Na2UO4 (Cmmm): calculated and measured properties

Density: calculated: r2SCAN+rVV10 5.23 g/cm³; r²SCAN 5.11 g/cm³ | lab: 5.71 g/cm³ (orthorhombic)